DFT results

r2SCAN predicts that La2Se3O9 (Pnma) has a unit-cell volume (56 atoms) of 862.4 Å³.

MACE-MPA-0 (machine-learned potential) gives U2Nb (I4/mmm) a unit-cell volume of 117.2 Å³ and a number of atoms in the cell of 6.

LDA gives CdSe (P63mc) a unit-cell volume (20 atoms) of 546.8 Å³ and a volume per atom of 27.34 Å³.

optB88-vdW predicts that intermetallic Ru3Rh2Ag (P3m1) has a unit-cell volume of 87.62 Å³, a number of formula units Z of 1 and a volume per atom of 14.60 Å³.

revTPSS predicts that intermetallic Ni2InBi (Pmn2_1) has a unit-cell volume of 135.0 Å³ and a number of formula units Z of 2.

r2SCAN predicts that HgGa4P4Se (R3m) has a unit-cell volume (hexagonal axes, Z = 3) of 650.3 Å³ and a volume per atom of 21.68 Å³.

PBEsol predicts that PuCsCO5 (P6_3/mmc) has a unit-cell volume (Z = 2) of 267.1 Å³.

r2SCAN gives CoAgSnGe2 (cobalt silver tin germanide) (P3_121) a unit-cell volume of 265.8 Å³, a number of formula units Z of 3 and a volume per atom of 17.72 Å³.